## SiGeS$_{4}$ [I$\bar{4}$]
MS1 results
hole mass (harmonic mean over directions): 1.331 m_e

## C$_{2}$H$_{5}$N$_{3}$NaO$_{4}$PS [P$\bar{1}$]
r2SCAN and r2SCAN+rVV10 results
electronic permittivity: 2.68
ionic permittivity: 2.10
refractive index: 1.64
birefringence: 0.237
reflectance below the gap: 0.059
electronic polarisability: 16.2 Å³ per formula unit

## calcium titanium antimonide CaTiSb [P4/nmm]
r2SCAN results
mean spins with what they induce (Ti): 1.2 μB

## YNi$_{6}$Zn$_{6}$ intermetallic [Immm]
r2SCAN results
shear modulus: 56.6 GPa
Young's modulus: 150 GPa
Poisson ratio: 0.32
density: 8.11 g/cm³
hydrostatic bulk modulus: 141 GPa
universal anisotropy index: 0.65

## palladium tin selenide PdSnSe$_{3}$ [C2/m]
r2SCAN+SOC results
remark: The undoped crystal's own electrons and holes change the coefficient by 10 μV/K or more up to 10¹⁹ per cm³ at 900 K, and the second set's often at heavier doping and lower temperature too. Those values hang on the gap, and on giving electrons and holes the same relaxation time. r2SCAN usually makes a gap too narrow
undoped Seebeck coefficient (best conducting, 600 K): -380 μV/K
undoped Seebeck coefficient (best conducting, 900 K): -290 μV/K
undoped Seebeck coefficient (second, 600 K): -576 μV/K
undoped Seebeck coefficient (second, 900 K): -409 μV/K
undoped Seebeck coefficient (third, 600 K): 122 μV/K
undoped Seebeck coefficient (third, 900 K): 107 μV/K

## magnesium mercury telluride MgHg$_{3}$Te$_{4}$ [Amm2]
PET-OMat-S (machine-learned potential) results
lowest optical phonon at the zone centre (negative if imaginary): 16.66 cm⁻¹

## K2PtCl6-type Tl$_{2}$ZrCl$_{6}$
r2SCAN+rVV10 results
mean electron effective mass: 2.20 m_e

## C$_{5}$H$_{4}$N$_{2}$O$_{4}$Zn [P2$_{1}$/c]
r2SCAN+rVV10 shifted to the HSE06 gap results
refractive index at long wavelengths: 1.70
electronic permittivity: 2.90
refractive index at 589 nm: 1.73
birefringence at long wavelengths: 0.187
birefringence at 589 nm: 0.201
Abbe number: 39